At the RPA+ on r²SCAN's orbitals level, Fe migration by the interstitial mechanism in Al2O3 (corundum, charge +2) (remark: At the highest saddle the closed shell isn't the lowest electronic state; If the spin changes on the way, to 4 unpaired electrons, the barrier in r2SCAN could be as low as 3.06 eV; If the spin changes on the way, to 4 unpaired electrons, the barrier in HSE06 could be as low as 2.54 eV; If the spin changes on the way, to 2 unpaired electrons, the barrier in r2SCAN in the smaller cell could be as low as 3.61 eV; this method missed its lab check) shows a barrier height for migration in the [0 0 1] direction of 4.47 eV. According to CCSD(T) embedded in RPA+, diffusion of interstitial hydrogen in BN (hexagonal, q = +1) (remark: this method missed its lab check) has an energy barrier for diffusion within the (0 0 1) plane of 0.85 eV.